DFT results

crystal; space group; functional; result
Y2PdZn; P4/mmm; r2SCAN meta-GGA; "stiffness coefficient c11 127 GPa; stiffness coefficient c12 60.1 GPa; stiffness coefficient c13 55.1 GPa; stiffness coefficient c33 115 GPa; stiffness coefficient c44 33.2 GPa; stiffness coefficient c66 41.8 GPa"
NiBi3; Pnma; r²SCAN+rVV10; "stiffness coefficient c44 18.1 GPa; stiffness coefficient c55 13.3 GPa"
Ba2Pt2InSn3; Cm; r2SCAN meta-GGA; stiffness coefficient c46 0.3 GPa
ZrCuZnSn; Pmmm; r2SCAN meta-GGA; "stiffness coefficient c11 195 GPa; stiffness coefficient c12 68.9 GPa; stiffness coefficient c13 89.2 GPa; stiffness coefficient c22 165 GPa; stiffness coefficient c23 73.7 GPa; stiffness coefficient c33 194 GPa"
potassium pyrosulphate; C2/c; r2SCAN meta-GGA; "stiffness coefficient c11 51.6 GPa; stiffness coefficient c12 15.2 GPa; stiffness coefficient c13 13.2 GPa; stiffness coefficient c22 56.0 GPa; stiffness coefficient c23 16.0 GPa; stiffness coefficient c33 57.7 GPa"
NdCuS2; P21/c; r2SCAN meta-GGA; "stiffness coefficient c11 110 GPa; stiffness coefficient c12 57.7 GPa; stiffness coefficient c13 55.6 GPa; stiffness coefficient c22 164 GPa; stiffness coefficient c23 52.2 GPa; stiffness coefficient c33 129 GPa"
Ta2GeC; P63/mmc; r2SCAN meta-GGA; "stiffness coefficient c11 322 GPa; stiffness coefficient c12 164 GPa; stiffness coefficient c13 178 GPa; stiffness coefficient c33 346 GPa; stiffness coefficient c44 195 GPa"
La2Ni2O5; P42/m; r²SCAN+U; "stiffness coefficient c11 228 GPa; stiffness coefficient c12 109 GPa; stiffness coefficient c13 82.2 GPa; stiffness coefficient c33 319 GPa; stiffness coefficient c44 49.1 GPa; stiffness coefficient c66 71.5 GPa"
BiCuO2; P21/m; r²SCAN+rVV10; stiffness coefficient c46 -14.3 GPa
ScZr2Ni4Si4; Immm; r2SCAN meta-GGA; "stiffness coefficient c11 308 GPa; stiffness coefficient c12 112 GPa; stiffness coefficient c13 97.2 GPa; stiffness coefficient c22 284 GPa; stiffness coefficient c23 84.8 GPa; stiffness coefficient c33 336 GPa"
Sr2Sc2O5; C2/m; r2SCAN meta-GGA; "stiffness coefficient c44 67.9 GPa; stiffness coefficient c55 18.8 GPa; stiffness coefficient c66 85.8 GPa; stiffness coefficient c15 -20.7 GPa; stiffness coefficient c25 -19.0 GPa; stiffness coefficient c35 -22.4 GPa"
Fe6Ni5Cu; Cmmm; r2SCAN meta-GGA; "stiffness coefficient c11 237 GPa; stiffness coefficient c12 179 GPa; stiffness coefficient c13 146 GPa; stiffness coefficient c22 236 GPa; stiffness coefficient c23 147 GPa; stiffness coefficient c33 293 GPa"
C3H9SBr; P21/m; r²SCAN+rVV10; "stiffness coefficient c44 9.7 GPa; stiffness coefficient c55 2.9 GPa; stiffness coefficient c66 7.3 GPa; stiffness coefficient c15 0.4 GPa; stiffness coefficient c25 -0.7 GPa; stiffness coefficient c35 3.6 GPa"
gallium(II) oxide; Immm; r2SCAN meta-GGA; "stiffness coefficient c11 147 GPa; stiffness coefficient c12 123 GPa; stiffness coefficient c13 41.4 GPa; stiffness coefficient c22 196 GPa; stiffness coefficient c23 81.8 GPa; stiffness coefficient c33 218 GPa"
KMnF3; I4/mcm; r²SCAN+U; "stiffness coefficient c11 91.0 GPa; stiffness coefficient c12 44.3 GPa; stiffness coefficient c13 48.4 GPa; stiffness coefficient c33 129 GPa; stiffness coefficient c44 20.2 GPa; stiffness coefficient c66 39.7 GPa"
Hf2Ni12Si7; P-3; r2SCAN meta-GGA; stiffness coefficient c15 -0.7 GPa
C11H10N2O4; P-1; r²SCAN+rVV10; "stiffness coefficient c44 4.2 GPa; stiffness coefficient c55 5.5 GPa; stiffness coefficient c66 9.5 GPa; stiffness coefficient c14 0.3 GPa; stiffness coefficient c15 4.6 GPa; stiffness coefficient c16 4.2 GPa"
RuIr5; Cmmm; r2SCAN meta-GGA; "stiffness coefficient c44 286 GPa; stiffness coefficient c55 291 GPa; stiffness coefficient c66 285 GPa"
indium oxide fluoride; Fddd; r2SCAN meta-GGA; "stiffness coefficient c11 216 GPa; stiffness coefficient c12 130 GPa; stiffness coefficient c13 97.4 GPa; stiffness coefficient c22 247 GPa; stiffness coefficient c23 126 GPa; stiffness coefficient c33 272 GPa"
V7S8; P-1; r2SCAN meta-GGA; "stiffness coefficient c11 151 GPa; stiffness coefficient c12 47.9 GPa; stiffness coefficient c13 61.1 GPa; stiffness coefficient c22 159 GPa; stiffness coefficient c23 66.7 GPa; stiffness coefficient c33 184 GPa"
VO2; Pnma; r²SCAN+U; "stiffness coefficient c11 10.8 GPa; stiffness coefficient c12 -18.9 GPa; stiffness coefficient c13 -5.9 GPa; stiffness coefficient c22 127 GPa; stiffness coefficient c23 47.9 GPa; stiffness coefficient c33 45.1 GPa"
wolframite-type MnReO4; P2/c; r²SCAN+U; stiffness coefficient c46 -5.0 GPa
TiNb2Mo6; P-1; r2SCAN meta-GGA; "stiffness coefficient c45 -12.1 GPa; stiffness coefficient c46 -18.3 GPa; stiffness coefficient c56 0.6 GPa"
Ca2CoPtO6; P-1; r²SCAN+U; "stiffness coefficient c24 5.1 GPa; stiffness coefficient c25 13.2 GPa; stiffness coefficient c26 -14.4 GPa; stiffness coefficient c34 -4.6 GPa; stiffness coefficient c35 28.5 GPa; stiffness coefficient c36 6.5 GPa"
Ba3P2Se8; P21/c; r²SCAN+rVV10; "stiffness coefficient c11 56.2 GPa; stiffness coefficient c12 17.0 GPa; stiffness coefficient c13 20.3 GPa; stiffness coefficient c22 64.1 GPa; stiffness coefficient c23 22.1 GPa; stiffness coefficient c33 61.6 GPa"
Nb2MoRu; P4/mmm; r2SCAN meta-GGA; "stiffness coefficient c11 428 GPa; stiffness coefficient c12 151 GPa; stiffness coefficient c13 138 GPa; stiffness coefficient c33 438 GPa; stiffness coefficient c44 79.7 GPa; stiffness coefficient c66 75.8 GPa"
Mg2Ir4AlSi3; P-4m2; r2SCAN meta-GGA; "stiffness coefficient c11 226 GPa; stiffness coefficient c12 148 GPa; stiffness coefficient c13 138 GPa; stiffness coefficient c33 287 GPa; stiffness coefficient c44 41.4 GPa; stiffness coefficient c66 106 GPa"
maleevite (BaSi2B2O8); -; r2SCAN meta-GGA; "stiffness coefficient c11 83.6 GPa; stiffness coefficient c12 50.3 GPa; stiffness coefficient c13 16.9 GPa; stiffness coefficient c22 223 GPa; stiffness coefficient c23 71.6 GPa; stiffness coefficient c33 197 GPa"
Mg2Ni2Ge; Immm; r2SCAN meta-GGA; "stiffness coefficient c11 217 GPa; stiffness coefficient c12 84.7 GPa; stiffness coefficient c13 59.4 GPa; stiffness coefficient c22 215 GPa; stiffness coefficient c23 37.6 GPa; stiffness coefficient c33 131 GPa"
SrGe3Se4; Pm; r²SCAN+rVV10 and r²SCAN; "stiffness coefficient c44 26.8 GPa; stiffness coefficient c55 16.8 GPa; stiffness coefficient c66 41.5 GPa; stiffness coefficient c15 -4.4 GPa; stiffness coefficient c25 4.1 GPa; stiffness coefficient c35 1.2 GPa"
Zr3Ru2Rh; P4/mmm; r2SCAN meta-GGA; "stiffness coefficient c11 305 GPa; stiffness coefficient c12 124 GPa; stiffness coefficient c13 135 GPa; stiffness coefficient c33 285 GPa; stiffness coefficient c44 59.0 GPa; stiffness coefficient c66 59.8 GPa"
LaYMg2Ag4; R-3m; r2SCAN meta-GGA; "stiffness coefficient c11 94.5 GPa; stiffness coefficient c12 53.0 GPa; stiffness coefficient c13 54.1 GPa; stiffness coefficient c33 56.4 GPa; stiffness coefficient c44 19.0 GPa; stiffness coefficient c14 -2.0 GPa"